First-principles data

formula & space group & method & remark & result \\
\hline
MnBi$_2$S$_4$ & R-3m & vdW-DF2 & another spin order may be lower & total magnetic moment 5.00 μB/formula unit \\
PdPtS$_2$ & I4$_1$22 & DFT-HSE06 & - & magnetic moment 0.00 μB per formula unit \\
MgAl$_2$ZrN$_4$ & R-3m & DFT-r2SCAN & - & magnetic moment per formula unit 0.00 μB \\
Ho$_3$ZrN$_4$ & Cmmm & DFT-r2SCAN & 4f moments left out & net magnetic moment 0.00 μB per formula unit \\
Ag3SbS3 & P21/c & r2SCAN+rVV10 & - & magnetic moment 0.00 μB per formula unit \\
CuPtCl$_5$ & C2/c & r2SCAN+rVV10 & - & total magnetic moment 0.40 μB per formula unit \\
Ca$_3$Tm$_2$Ge$_3$O$_{12}$ & Ia-3d & DFT-r2SCAN & 4f moments left out & net moment per formula unit 0.00 μB \\
ZrVS$_4$ & P-3m1 & LDA (VWN) & another spin order may be lower & total magnetic moment 1.00 μB per formula unit \\
Sr$_4$Nb$_5$O$_{15}$ & C2/m & r2SCAN+rVV10 & - & magnetic moment 0.00 μB/formula unit \\
SrZnCl$_4$ & I4$_1$/a & DFT-HSE06 & - & magnetic moment per formula unit 0.00 μB \\
BaSbO$_3$ & Fm-3m & r2SCAN+rVV10 & - & magnetic moment per formula unit 0.00 μB \\
FeNb$_2$S$_6$ & C2/m & r2SCAN+rVV10 & other calculations of this phase find no net moment & magnetic moment per formula unit 2.45 μB \\
Cs$_2$Co$_4$Zn$_2$O$_7$ & P4$_2$/mnm & PBE+U & - & magnetic moment per formula unit 0.00 μB \\
NaHoF$_4$ & C2/m & r2SCAN0 & 4f moments left out & magnetic moment 0.00 μB/formula unit \\
LaSc3InN5 & C2/m & DFT-r2SCAN & - & net moment m per formula unit 0.00 μ_B \\
Ca$_2$PtScO$_6$ & P2$_1$/c & DFT-r2SCAN & - & total magnetic moment 1.0 μB per formula unit \\
Ge$_4$As$_2$Te & R-3m & r2SCAN+D4 & - & magnetic moment per formula unit 0.00 μB \\
Y$_3$AgCu$_2$Se$_6$ & P31m & DFT-r2SCAN & - & total magnetic moment 0.00 μB per formula unit \\
Ta$_5$V$_5$Si$_6$ & Amm2 & DFT-r2SCAN & - & net magnetic moment 1.8 μB per formula unit \\
Fe$_3$Rh$_2$Ir$_6$ & P-1 & DFT-r2SCAN & - & net magnetic moment 0.00 μB/formula unit \\
Zr$_3$SnO$_8$ & I-42m & DFT-r2SCAN & - & magnetic moment per formula unit 0.00 μB \\
Na$_2$PdBr$_6$ & I4/m & r2SCAN+rVV10 & - & total spin moment per formula unit 0.00 μB \\
MnFe$_2$Pt$_2$Co$_5$ & P4mm & vdW-DF2 & another spin order may be lower & total magnetic moment 17.04 μB per formula unit \\
Mn5B2P & I4/mcm & DFT-PBE & - & total spin moment per formula unit 8.04 μB \\